DFT results

With r2SCAN+rVV10, we obtain for Cu4Mn3P3 (Cmcm) a magnetic moment per formula unit of 0.00 μB.
Calculations on NiO2RbTl (Cccm) with r2SCAN (remark: another spin order may be lower) yield a magnetic moment per formula unit of 2.11 μB.
Calculations on Al20O48WY11 (F222) with r2SCAN (remark: the magnetic order is undecided) yield a magnetic moment per formula unit of 1.00 μB.
Calculations on Ag2Cu2EuGe4Sr (C222) with PBEsol (remark: another spin order may be lower) yield a magnetic moment per formula unit of 6.72 μB.